At the SevenNet-l3i5 (machine-learned potential) level, NaGaSi (No. 194) shows a cell volume V of 138.4 Å³, a number of atoms in the cell of 6 and a volume per atom of 23.07 Å³.
At the HSE06 level, Np2Pd2In (No. 127) (remark: not the ground state) shows a cell volume V of 235.1 Å³, a number of formula units Z of 2 and a volume per atom of 23.51 Å³.
At the HSE06 level, BaAg2SiS3Se (No. 36) shows a cell volume V of 769.8 Å³ and a number of atoms in the cell of 32.
According to r²SCAN+rVV10, Nb5Se4 (No. 87) has a cell volume V (Z = 2) of 337.1 Å³ and a volume per atom of 18.73 Å³.
According to r²SCAN, Zn3Be4O7 (No. 36) has a cell volume V of 487.2 Å³ and a number of atoms in the cell of 56.
According to r²SCAN+rVV10, Li4PmHo3Te8 (R-3m) has a cell volume V (hexagonal axes, Z = 3) of 1367 Å³.
According to r²SCAN+rVV10, CsInCl3 (No. 225) has a cell volume V of 1294 Å³ and a number of atoms in the cell of 40.
According to PET-OMat-S (machine-learned potential), Li12Mn4SO11 (No. 38) (remark: not the ground state) has a cell volume V (56 atoms) of 621.4 Å³ and a volume per atom of 11.10 Å³.
According to r²SCAN, Sc2AsTe (No. 160) has a cell volume V (hexagonal axes, 12 atoms) of 276.0 Å³.
At the PET-MAD-S 1.6+D3(BJ) (machine-learned potential) level, HfSiC2 (No. 186) shows a cell volume V (8 atoms) of 103.9 Å³.
At the r²SCAN level, Sc2TaRu3 (P4/mmm) shows a cell volume V of 96.72 Å³ and a number of formula units Z of 1.
At the r²SCAN level, Li10N3At (No. 187) shows a cell volume V (Z = 1) of 190.1 Å³.
According to PBEsol, WMo3O8 (R-3) has a cell volume V (hexagonal axes, 36 atoms) of 370.6 Å³.
At the r²SCAN level, K5AuBi2 (No. 166) shows a cell volume V (hexagonal axes, Z = 3) of 925.6 Å³.
At the PET-MAD-S 1.6 (machine-learned potential) level, LaPdZnGe2 (No. 119) shows a cell volume V (10 atoms) of 191.6 Å³.
At the r²SCAN level, TiVMoB7 (No. 166) shows a cell volume V (hexagonal axes, 60 atoms) of 495.0 Å³ and a volume per atom of 8.250 Å³.
According to r²SCAN, TaSn2 (P6422) has a cell volume V of 184.9 Å³ and a number of atoms in the cell of 9.
At the GFN1-xTB (tight binding) level, wurtzite AlAs shows a cell volume V of 86.76 Å³, a number of formula units Z of 2 and a volume per atom of 21.69 Å³.
At the PBEsol level, Cu3In2Sn (No. 38) shows a cell volume V (12 atoms) of 213.0 Å³.
At the r²SCAN level, KIF6 (No. 148) shows a cell volume V (hexagonal axes, Z = 3) of 374.4 Å³.
According to PBEsol, MgZn2O3 (No. 36) has a cell volume V (Z = 4) of 284.6 Å³.
At the r²SCAN level, ZrAl2 (No. 227) shows a cell volume V of 422.2 Å³ and a number of atoms in the cell of 24.
According to SevenNet-l3i5 (machine-learned potential), WNb2Rh3 (P4/mmm) has a cell volume V of 94.73 Å³ and a number of formula units Z of 1.
At the PBEsol level, K2AsOF5 (No. 107) shows a cell volume V (18 atoms) of 282.2 Å³ and a volume per atom of 15.68 Å³.